At the r2SCAN meta-GGA level, CeNi2Sn2 in I4/mmm shows a cell volume V of 204.3 Å³, a number of atoms in the cell of 10 and a volume per atom of 20.43 Å³.
At the r2SCAN meta-GGA level, ZrPtGe in Pnma shows a unit cell volume (12 atoms) of 205.5 Å³.
At the HSE06 hybrid DFT level, Au2SiSb in R3m shows a unit cell volume (hexagonal axes, Z = 3) of 249.0 Å³ and a volume per atom of 20.75 Å³.
At the r2SCAN+D4 level, CuHgAlCl6 in C2 shows a volume of the unit cell (Z = 2) of 462.1 Å³.
At the PET-OMat-S (machine-learned potential) level, MoRuCoAl9 in R3 shows a cell volume (hexagonal axes) of 529.2 Å³ and a number of formula units Z of 3.
At the DFT-LDA level, VMoS2Te2 in P-6m2 shows a conventional cell volume (6 atoms) of 115.9 Å³.
At the r2SCAN meta-GGA level, Na3FeV2O8 in P-3 shows a cell volume (Z = 1) of 175.3 Å³.
At the r2SCAN meta-GGA level, BaPtBi in P63/mmc shows a volume of the conventional unit cell of 189.1 Å³ and a number of formula units Z of 2.
According to r2SCAN meta-GGA, Cu2HgSnTe4 in I-42m has a volume of the conventional unit cell of 483.7 Å³ and a number of formula units Z of 2.
At the r2SCAN meta-GGA level, anti-CdCl2-type Cs2O in R-3m shows a unit-cell volume (hexagonal axes) of 307.9 Å³, a number of atoms in the cell of 9 and a volume per atom of 34.21 Å³.
According to vdW-DF-cx, As in Cmce has a unit-cell volume of 187.5 Å³ and a number of atoms in the cell of 8.
According to DFT (PBEsol), Ge2Sn9C in P3m1 has a unit-cell volume of 355.9 Å³ and a number of atoms in the cell of 12.
At the r2SCAN meta-GGA level, ordered ZnS0.5Se0.5 in Pmn21 shows a unit cell volume of 168.7 Å³ and a number of atoms in the cell of 8.
According to r2SCAN meta-GGA, ThSiSe in I4/mmm has a cell volume of 284.3 Å³, a number of atoms in the cell of 12 and a volume per atom of 23.69 Å³.
At the DFT (PBE) level, LaHg2 in P6/mmm shows a unit cell volume (Z = 1) of 81.06 Å³.
According to OFR2, Ti3TaGa2C2 in P3m1 has a cell volume V of 108.5 Å³ and a number of atoms in the cell of 8.
According to HSE06+D3, Sr2CuO2Br2 in I4/mmm has a unit cell volume (14 atoms) of 260.4 Å³.
At the r2SCAN meta-GGA level, CrB in Pnma shows a cell volume of 67.60 Å³ and a number of formula units Z of 4.
At the r2SCAN+D4 level, Rb2Mg2H4ClF in I4/mmm shows a volume of the conventional unit cell of 319.2 Å³ and a number of atoms in the cell of 20.
At the B3LYP level, orthorhombic Ag2SO4 shows a unit cell volume (56 atoms) of 831.0 Å³.
According to rev-vdW-DF2, InGe2Te4 in R-3m has a cell volume (hexagonal axes, Z = 3) of 610.1 Å³.
According to r2SCAN meta-GGA, CsScP2Se6 in P312 has a unit-cell volume (Z = 1) of 341.1 Å³.
At the SevenNet-0 (machine-learned potential) level, kesterite BeCu2SnS4 shows a cell volume V of 299.1 Å³ and a number of formula units Z of 2.
At the BLYP level, ZrSiO4 in P2 shows a unit-cell volume of 354.4 Å³, a number of formula units Z of 3 and a volume per atom of 19.69 Å³.